Computed values

Al3O3N (Pnma) by r2SCAN => vibrational entropy (50 K) 0.7 J/(mol K), vibrational entropy (100 K) 6.3 J/(mol K), vibrational entropy (200 K) 36.4 J/(mol K), vibrational entropy (298 K) 72.8 J/(mol K), vibrational entropy (600 K) 167.3 J/(mol K), vibrational entropy (1000 K) 249.2 J/(mol K)
orthorhombic SrMnO₂I (Cmcm, No. 63) by r2SCAN+U => vibrational entropy (50 K) 21.0 J/(mol K), vibrational entropy (100 K) 55.0 J/(mol K), vibrational entropy (200 K) 108.5 J/(mol K), vibrational entropy (298 K) 147.5 J/(mol K), vibrational entropy (600 K) 226.5 J/(mol K), vibrational entropy (1000 K) 288.0 J/(mol K)
scheelite-type KIO₄ by r2SCAN => vibrational entropy (50 K) 19.8 J/(mol K), vibrational entropy (100 K) 56.4 J/(mol K), vibrational entropy (200 K) 116.4 J/(mol K), vibrational entropy (298 K) 160.2 J/(mol K), vibrational entropy (600 K) 250.2 J/(mol K), vibrational entropy (1000 K) 322.2 J/(mol K) [lab value: standard entropy 176 J/(mol K) (298 K)]
tetragonal Li₂(BF₄)F (I4₁/amd, No. 141) by r2SCAN => vibrational entropy (50 K) 13.6 J/(mol K), vibrational entropy (100 K) 44.0 J/(mol K), vibrational entropy (200 K) 106.4 J/(mol K), vibrational entropy (298 K) 158.4 J/(mol K), vibrational entropy (600 K) 272.0 J/(mol K), vibrational entropy (1000 K) 367.2 J/(mol K)
orthorhombic K₄Cu₂SbAs (Amm2, No. 38) by r2SCAN+rVV10 => vibrational entropy (50 K) 60.0 J/(mol K), vibrational entropy (100 K) 150.4 J/(mol K), vibrational entropy (200 K) 272.0 J/(mol K), vibrational entropy (298 K) 348.0 J/(mol K), vibrational entropy (600 K) 485.6 J/(mol K), vibrational entropy (1000 K) 587.2 J/(mol K)
Sr3TbRhO6 (R-3c) by r2SCAN => vibrational entropy (50 K) 16 J/(mol K), vibrational entropy (100 K) 67 J/(mol K), vibrational entropy (200 K) 172 J/(mol K), vibrational entropy (298 K) 255 J/(mol K), vibrational entropy (600 K) 429 J/(mol K), vibrational entropy (1000 K) 564 J/(mol K)
FeB-type TiSi by r2SCAN => vibrational entropy (50 K) 0.8 J/(mol K), vibrational entropy (100 K) 6.6 J/(mol K), vibrational entropy (200 K) 24.2 J/(mol K), vibrational entropy (298 K) 39.4 J/(mol K), vibrational entropy (600 K) 71.0 J/(mol K), vibrational entropy (1000 K) 95.8 J/(mol K) [lab value: standard entropy 48.953 J/(mol K) (298 K)]
orthorhombic In₂MoSbO₈ (Cmmm, No. 65) by r2SCAN+U => vibrational entropy (50 K) 12 J/(mol K), vibrational entropy (100 K) 50 J/(mol K), vibrational entropy (200 K) 140 J/(mol K), vibrational entropy (298 K) 221 J/(mol K), vibrational entropy (600 K) 398 J/(mol K), vibrational entropy (1000 K) 544 J/(mol K)